Mg₃BN₃ [P6₃/m, No. 176], at a temperature of 600 K by r2SCAN meta-GGA -> lattice thermal conductivity (a) 6.7 W/(m K), lattice thermal conductivity (b) 6.7 W/(m K), lattice thermal conductivity (c) 6.3 W/(m K)
GdMnGe2O7 [Cmme], at 300 K by r2SCAN+U -> lattice thermal conductivity 7.1 W/(m K), isotopically pure lattice thermal conductivity 7.2 W/(m K), lattice thermal conductivity in 100 nm grains 4.5 W/(m K), lattice thermal diffusivity 2.7 mm²/s, isochoric heat capacity 2.65 MJ/(m³ K), heat capacity weighted anharmonic linewidth percent of frequency 1.3
α-BiNbO₄, at a temperature of 600 K by r2SCAN meta-GGA -> lattice thermal conductivity 1.7 W/(m K), isotopically pure lattice thermal conductivity 1.7 W/(m K), lattice thermal conductivity in 100 nm grains 1.6 W/(m K), lattice thermal diffusivity 0.61 mm²/s, isochoric heat capacity 2.76 MJ/(m³ K), heat capacity weighted anharmonic linewidth percent of frequency 7.2
calcium magnesium manganese sulfide (CaMg₂MnS₄) [I4/mmm, No. 139], at a temperature of 300 K by r2SCAN meta-GGA -> lattice thermal conductivity 3.2 W/(m K), isotopically pure lattice thermal conductivity 3.3 W/(m K), lattice thermal conductivity in 100 nm grains 2.5 W/(m K), lattice thermal diffusivity 1.6 mm²/s, isochoric heat capacity 2.00 MJ/(m³ K), heat capacity weighted anharmonic linewidth percent of frequency 5.1
magnesium ruthenium hydride (Mg₂RuH₄) [Cmcm, No. 63], at a temperature of 300 K by r2SCAN meta-GGA -> lattice thermal conductivity 7.2 W/(m K), isotopically pure lattice thermal conductivity 7.3 W/(m K), lattice thermal conductivity in 100 nm grains 4.9 W/(m K), lattice thermal diffusivity 3.1 mm²/s, isochoric heat capacity 2.32 MJ/(m³ K)
lanthanum platinum aluminum oxide (LaPtAlO₆) [P312, No. 149], at a temperature of 300 K by r2SCAN meta-GGA -> lattice thermal conductivity (a) 4.0 W/(m K), lattice thermal conductivity (b) 4.0 W/(m K), lattice thermal conductivity (c) 3.7 W/(m K)
orthorhombic MnGeN₂, at a temperature of 300 K by r2SCAN meta-GGA -> lattice thermal conductivity 42 W/(m K), isotopically pure lattice thermal conductivity 44 W/(m K), lattice thermal conductivity in 100 nm grains 14 W/(m K), lattice thermal diffusivity 17 mm²/s, isochoric heat capacity 2.53 MJ/(m³ K), heat capacity weighted anharmonic linewidth percent of frequency 0.69
GeSbTe3 [R-3], at 300 K by r2SCAN+rVV10 -> lattice thermal conductivity 1.7 W/(m K), isotopically pure lattice thermal conductivity 1.8 W/(m K), lattice thermal conductivity in 100 nm grains 1.2 W/(m K), lattice thermal diffusivity 1.4 mm²/s, isochoric heat capacity 1.23 MJ/(m³ K), heat capacity weighted anharmonic linewidth percent of frequency 2.0